Q: What does r2SCAN+U give for triclinic ZrFeF₆ (P1̄)?
A: The elastic tensor component C44 is 27.6 GPa, the elastic tensor component C55 is 24.4 GPa, the elastic tensor component C66 is 16.6 GPa, the elastic tensor component C14 is 16.9 GPa, the elastic tensor component C15 is -6.9 GPa and the elastic tensor component C16 is -4.8 GPa.

Task: estimate the LDA result for Pd substituting for Ni in Ni3C (P6322) (1 in 18).
Answer: density of states N(E) averaged over approximately EF ± 0.4 eV 0.677 states/eV per atom

Q: What does PBEsol+DMFT give for tetragonal V₅Se₄ (I4/m)?
A: The maximum dynamically screened moment of a d shell in the paramagnetic state is 0.383 Bohr magnetons, the max. d-shell μ_inst is 1.942 Bohr magnetons and the m*/m_band is 1.420.

Task: estimate the r²SCAN result for tetragonal Al₃Ru₂ (I4/mmm) (at T = 600 K) (remark: metallic, and in good metals electrons carry most of the heat; by r2SCAN, their part is 87 W/(m K) at 300 K; the lattice part leaves out scattering by electrons, so may be too high).
Answer: a-axis lattice thermal conductivity 9.4 W/(m·K), b-direction phonon thermal conductivity kph 9.4 W/(m·K) and c-axis phonon thermal conductivity kph 4.9 W/(m·K)